Computed values

1. Al3Zn [Cmmm]: PBEsol+D3(BJ) unit cell volume (8 atoms) 120.6 Å³
2. calcium pyroniobate (Ca2Nb2O7) [C2/m]: r²SCAN+rVV10 volume of the unit cell 347.9 Å³, number of formula units Z 2, volume per atom 15.81 Å³
3. antiperovskite Fe3MnN: PET-OMat-S (machine-learned potential) unit-cell volume (5 atoms) 53.59 Å³
4. AlB3As4 [R3m]: PET-MAD-S 1.6 (machine-learned potential) unit cell volume (hexagonal axes) 378.9 Å³, number of formula units Z 3
5. TaInBa4O8 [Cmmm]: DFT (r2SCAN) unit cell volume (28 atoms) 463.7 Å³
6. MoZn3O6 [P6_3/mcm]: DFT (r2SCAN) unit cell volume 247.6 Å³, number of atoms in the cell 20
7. Al3Y2BN6 [R3]: DFT (r2SCAN) cell volume (hexagonal axes) 456.0 Å³, number of atoms in the cell 36
8. In4PN2Sb [P-4m2]: optB88-vdW conventional cell volume 181.7 Å³, number of formula units Z 1
9. Ag2GeS3 [P2_1/c]: DFT (r2SCAN) volume of the unit cell (Z = 4) 533.8 Å³
10. LiTaF6 [C2/m]: r²SCAN+D3(BJ) unit cell volume 217.8 Å³, number of atoms in the cell 16
11. TaWSi4 [Cmmm]: DFT (PBEsol) unit cell volume (12 atoms) 166.2 Å³
12. Hf4Sc [I4/m]: PET-OMAD-S (machine-learned potential) cell volume (10 atoms) 217.3 Å³